First-principles data

Ta-Nb-W-Ru compound Ta3NbW2Ru2 (Pmm2)
functional: DFT-PBEsol
volume of the unit cell: 128.1 Å³
number of formula units Z: 1

TlNi2Se2 (thallium nickel selenide) (I4/mmm)
functional: DFT-r2SCAN
volume of the unit cell (Z = 2): 202.2 Å³

trigonal Te (P3221)
functional: DFT-PBE
volume of the unit cell (3 atoms): 103.8 Å³

Cs2SrSnI6 (cesium strontium tin iodide) (P21/c)
functional: DFT-r2SCAN
volume of the unit cell (Z = 2): 978.6 Å³

SnGeSi2O8 (C2)
functional: DFT-PBEsol
volume of the unit cell: 368.4 Å³
number of atoms in the cell: 24

hexagonal cadmium telluride
functional: mBEEF
volume of the unit cell (4 atoms): 141.9 Å³
volume per atom: 35.47 Å³

YCdInO4 (R3m)
functional: AM05
volume of the unit cell (hexagonal axes): 320.6 Å³
number of formula units Z: 3

Sn3S2Se (Cmcm)
functional: DFT-r2SCAN
volume of the unit cell: 630.6 Å³
number of atoms in the cell: 24

Ti4Mn3Fe (P4/mmm)
functional: DFT-PBEsol
volume of the unit cell (Z = 1): 100.7 Å³

Gd-Ir-Be compound GdIr4Be (Cmmm)
functional: DFT-r2SCAN
volume of the unit cell (24 atoms): 375.1 Å³

LiAgTa2O6 (R32)
functional: DFT-PBEsol
volume of the unit cell (hexagonal axes, Z = 3): 341.7 Å³
volume per atom: 11.39 Å³

RbNaPb2Cl6 (rubidium sodium lead chloride) (P4/mmm)
functional: DFT (LDA)
volume of the unit cell: 332.1 Å³
number of formula units Z: 1

Be3ZnO4 (beryllium zinc oxide) (I-42m)
functional: DFT (LDA)
volume of the unit cell (Z = 2): 123.8 Å³

Cs2SrPbCl6 (cesium strontium lead chloride) (Fm-3m)
functional: r2SCAN+rVV10
volume of the unit cell: 1430 Å³
number of atoms in the cell: 40
volume per atom: 35.76 Å³

quartz (silica) (P3121)
functional: PBE+D3
volume of the unit cell: 109.2 Å³
number of atoms in the cell: 9

Ag (R-3m)
functional: AM05
volume of the unit cell (hexagonal axes): 150.2 Å³
number of atoms in the cell: 9